We ran PET-OMat-S (machine-learned potential) on Al3 Co4 in I4/mmm and found that its unit cell volume is 170.7 Å³ and its number of atoms in the cell is 14. When Cs3 F1 O4 Te1 in P-43m is calculated with SevenNet-l3i5+D3(BJ) (machine-learned potential), the unit cell volume (9 atoms) is 238.9 Å³.